- Ga2SeS2 (Cc, #9): r2SCAN meta-GGA electron effective mass for density of states calculations 0.26 m_e, effective conduction band density of states (300 K) 3.3e+18 cm^-3, spacing of the two lowest CBs 0.50 eV, effective mass of holes 1.2 m_e, effective hole mass for density of states calculations 2.7 m_e, valence-band effective DOS at 300 K 1.1e+20 cm^-3
- thallium magnesium indium chloride TlMg2In2Cl7 (C2/m, #12): r2SCAN+rVV10 electron effective mass for density of states calculations 1.1 m_e, effective conduction band density of states (300 K) 2.8e+19 cm^-3, spacing of the two lowest CBs 0.13 eV, effective mass of holes 1.6 m_e, effective hole mass for density of states calculations 3.3 m_e, valence-band effective DOS at 300 K 1.5e+20 cm^-3
- C8H10FNO4 (C2, #5): r2SCAN+rVV10 electron effective mass for density of states calculations 5.5 m_e, effective conduction band density of states (300 K) 3.2e+20 cm^-3, spacing of the two lowest CBs 0.16 eV, effective mass of holes 3.3 m_e, effective hole mass for density of states calculations 7.2 m_e, valence-band effective DOS at 300 K 4.9e+20 cm^-3
- Rb3As2Br9 (P-3m1): r2SCAN+rVV10 electron effective mass for density of states calculations 0.38 m_e, effective conduction band density of states (300 K) 6e+18 cm^-3, spacing of the two lowest CBs 0.71 eV, effective mass of holes 1.0 m_e, effective hole mass for density of states calculations 2.7 m_e, valence-band effective DOS at 300 K 1.1e+20 cm^-3